NbNi4 in Imma by r²SCAN+rVV10 → conventional cell volume (20 atoms) 233.4 Å³
AlMgPSe in R3m by LDA → cell volume (hexagonal axes, 12 atoms) 270.3 Å³
L12 Pd3Fe in Pm-3m by r2SCAN → unit cell volume 57.50 Å³, number of formula units Z 1
B3P2Sb in Imm2 by PBEsol → unit cell volume (12 atoms) 160.6 Å³
Ga2CdGeAs4 in I-42m by PBE0-1/3 → volume of the unit cell (16 atoms) 380.6 Å³
ZrO2 in C2/m by SevenNet-l3i5 (machine-learned potential) → unit cell volume 369.2 Å³, number of atoms in the cell 24
AuRhCuZn in F-43m by LDA → unit cell volume (Z = 4) 212.1 Å³, volume per atom 13.26 Å³
Al4TeSe2S in P3m1 by MACE-MPA-0+D3(BJ) (machine-learned potential) → unit-cell volume 201.7 Å³, number of formula units Z 1
FePbO2F in P4mm by r²SCAN+U → unit-cell volume (Z = 1) 70.30 Å³
AuTa8 in I4/mmm by PET-OMat-S (machine-learned potential) → unit-cell volume (Z = 2) 326.8 Å³
ZnO in F-43m by PW91 → unit cell volume (Z = 4) 97.78 Å³
AgAu in P-6m2 by LDA → volume of the conventional unit cell 32.95 Å³, number of formula units Z 1
AuAlGa in F-43m by PBE → unit cell volume 227.9 Å³, number of atoms in the cell 12
L21 AlRh2Mn by HSE06 → volume of the conventional unit cell 219.5 Å³, number of atoms in the cell 16, volume per atom 13.72 Å³
KTe2O6 in Fd-3m by r2SCAN → unit cell volume 1119 Å³, number of formula units Z 8
Ca2Mg2SiGe in Pmc21 by MACE-MPA-0 (machine-learned potential) → conventional cell volume (12 atoms) 277.6 Å³
AgH4C2N3S2 in P2_1/c by r²SCAN+D3(BJ) → volume of the conventional unit cell (Z = 4) 605.5 Å³, volume per atom 12.62 Å³
MnFeBr6 in R3 by rev-vdW-DF2 → cell volume V (hexagonal axes, 24 atoms) 632.9 Å³
TiCu in P-6m2 by PBE → unit cell volume 29.10 Å³, number of atoms in the cell 2
Re4NbTa2 in C2/m by r2SCAN → conventional cell volume 223.8 Å³, number of formula units Z 2
VLiN in F-43m by r2SCAN → cell volume 112.4 Å³, number of atoms in the cell 12
Ru2Fe in P2_1/m by PET-OMat-S (machine-learned potential) → unit cell volume 76.43 Å³, number of formula units Z 2
trigonal Se in P3121 by PET-MAD-S 1.6 (machine-learned potential) → unit cell volume (3 atoms) 93.72 Å³, volume per atom 31.24 Å³
TiCs4S4 in P-43m by PBE → volume of the unit cell (9 atoms) 349.7 Å³
ScHfPt4Si2 in Amm2 by HSE06 → volume of the unit cell (Z = 2) 253.0 Å³, volume per atom 15.82 Å³
SbGa2As3 in Imm2 by PBE → conventional cell volume 312.0 Å³, number of atoms in the cell 12, volume per atom 26.00 Å³
Ti5La4Ba2O18 in R3m by r2SCAN → volume of the conventional unit cell (hexagonal axes, Z = 3) 1083 Å³
CsNaS in P-6m2 by PET-OMAD-S (machine-learned potential) → unit cell volume (3 atoms) 93.72 Å³
TiSiSb in P4/nmm by r2SCAN → conventional cell volume (6 atoms) 107.6 Å³
AuSr2Sb in P4/mmm by LDA → conventional cell volume (4 atoms) 112.6 Å³
dolomite CaMg(CO3)2 in R-3 by PBE0 → volume of the unit cell (hexagonal axes, 30 atoms) 321.9 Å³, volume per atom 10.73 Å³
perovskite-type NbRbO3 in Amm2 by SevenNet-l3i5 (machine-learned potential) → unit-cell volume 144.6 Å³, number of formula units Z 2